Compound & Space group & Method & Result \\
\hline
GaMo$_{3}$S$_{6}$ & Imm2, no. 44 & r2SCAN & electron effective mass along a 0.76 m_0; conduction-band effective mass along c 0.81 m_0; effective electron mass in the b direction 3.8 m_0 \\
K$_{2}$AgRhCl$_{6}$ & P-3m1, no. 164 & r2SCAN+rVV10 & electron effective mass in the ab plane 1.0 m_0; conduction-band effective mass along c 6.3 m_0 \\
Rb$_{8}$CmO$_{6}$ & P-1, no. 2 & r2SCAN+rVV10 & electron effective mass at 19° from [101] 6.8 m_0; electron effective mass at 18° from [01−1] 15 m_0; electron effective mass at 15° from [1−1−1] 18 m_0 \\
Na4AgBr5 & Immm & r2SCAN+rVV10 & electron effective mass along a 0.34 m_0; effective electron mass in the b direction 0.35 m_0; conduction-band effective mass along c 0.42 m_0 \\